r²SCAN+rVV10 run on hexagonal hafnium zirconium bismuth antimonide (HfZrBiSb) (P6̄m2, #187) finished: states at Fermi level with spin-orbit coupling = 0.33 per eV per atom
r²SCAN+rVV10 run on cubic Ca₄As₂Se (Fd3̄m, #227), temp. 300 K finished: frequency below which heat is carried in 100 nm grains (50%) = 56 cm-1, frequency below which heat is carried in 100 nm grains (90%) = 129 cm-1